First-principles data

| compound | space group | theory | result |
|---|---|---|---|
| AuBe5-type HfNi5(211) surface | - | DFT-r2SCAN | surface energy 2.48 J/m2 |
| Sc6Fe2Bi | Immm | DFT-r2SCAN | energy of formation -0.20 eV/atom |